Calculated properties

AM05 predicts that Li2Ta2SeS3 (P3m1) (-1.5% uniaxial strain along [1-100]) has a computed energy band gap of 0.68 eV.
r²SCAN+rVV10 gives RbAgZnTe<sub>2</sub> (rubidium silver zinc telluride) (Cmme, no. 67) a hole effective mass along b of 0.44 m0, a hole effective mass along the a axis of 0.75 m0 and a hole effective mass along the c axis of 2.0 m0.
r²SCAN+D3(BJ)-ATM predicts that the neutral zinc vacancy (VZn) (8-fold site) in intermetallic SrMg<sub>6</sub>Zn<sub>4</sub> (P-6m2, no. 187) (33-atom supercell, referenced to the pure elements) has a defect formation enthalpy ΔH<sub>f</sub> of 1.18 eV.
r²SCAN+rVV10 predicts that MgAlSbTe (R3m, no. 160) has an E<sub>form</sub> of -0.58 eV per atom.